| Crystal | Theory | Remark | Thermal conductivity (Allen-Feldman, 300 K) [W/m-K] | Thermal diffusivity κ/(ρc) at 300 K [mm²/s] |
|---|---|---|---|---|
| amorphous Ti85Bi10W5 oxide | r2SCAN+rVV10 | a learned potential made the glass; this method failed its lab check; its conductivities tend to be low | 1.06 | 0.410 |
| a-Si0.44Ca0.4Al0.16Ox | r2SCAN+rVV10 | a learned potential made the glass; this method failed its lab check; its conductivities tend to be low | 0.846 | 0.415 |
| a-TiGeZrOx (Ti:Ge:Zr = 62:27:11) | r2SCAN+rVV10 | a learned potential made the glass; this method failed its lab check; its conductivities tend to be low | 1.05 | 0.416 |
| a-SiBCH (atomic ratio Si:B:C:H = 37:18:5:40, ρ = 1.777 g/cm³) | r2SCAN+rVV10 | a learned potential made the glass; the alloy has partly unmixed; this method failed its lab check; its conductivities tend to be low | 0.441 | 0.247 |